DFT results

r2SCAN+rVV10 gives Au1 Ga5 Te8 (space group No. 5) a cell volume V of 853.2 Å³, a number of formula units Z of 2 and a volume per atom of 30.47 Å³.

DFT-PBE gives Au2 Cu1 Pt3 (space group No. 12) a cell volume V of 189.2 Å³ and a number of formula units Z of 2.

PBE+U gives Cr1 Cu1 F6 Sr1 (space group No. 163) a cell volume V (Z = 2) of 273.6 Å³ and a volume per atom of 15.20 Å³.

DFT-r2SCAN gives Co2 Fe7 (space group No. 164) a cell volume V (Z = 1) of 102.8 Å³.

LAK gives Cd1 Sn1 Te2 (space group No. 123) a cell volume V of 129.1 Å³ and a number of atoms in the cell of 4.

HSE06+D3 predicts that As2 Pb1 Si1 (space group No. 122) has a cell volume V of 373.6 Å³ and a number of formula units Z of 4.

DFT-HSE06 predicts that N4 Pb3 W1 (space group No. 217) has a cell volume V of 277.9 Å³ and a number of atoms in the cell of 16.

DFT-HSE06 predicts that Hf1 N1 Ta1 (space group No. 156) has a cell volume V of 42.65 Å³ and a number of atoms in the cell of 3.

PBE+D3(BJ) gives Mo1 S1 Se1 (space group No. 187) a cell volume V (Z = 2) of 110.5 Å³.

MEAM (force field) gives Mn5Co (space group Cmmm) a cell volume V of 145.3 Å³, a number of atoms in the cell of 12 and a volume per atom of 12.11 Å³.

CHGNet 0.3.0 (machine-learned potential) predicts that Mg1 Mn1 O6 Sc2 (space group No. 148) has a cell volume V (hexagonal axes) of 331.0 Å³ and a number of atoms in the cell of 30.

DFT-r2SCAN gives Heusler MgNi2In a cell volume V of 229.0 Å³ and a number of formula units Z of 4.

r2SCAN+rVV10 gives CuS (space group P42/mmc) a cell volume V (Z = 2) of 70.40 Å³.

DFT-r2SCAN gives Fe3Sn (space group R-3m) a cell volume V (hexagonal axes, 48 atoms) of 674.4 Å³.

DFT-PBEsol predicts that F5 K1 Mn1 Rb1 (space group No. 47) has a cell volume V (Z = 1) of 142.4 Å³ and a volume per atom of 17.80 Å³.

PET-OMAD-S+D3(BJ) (machine-learned potential) predicts that Ag1 Mg1 Rb1 Te2 (space group No. 119) has a cell volume V of 284.0 Å³ and a number of formula units Z of 2.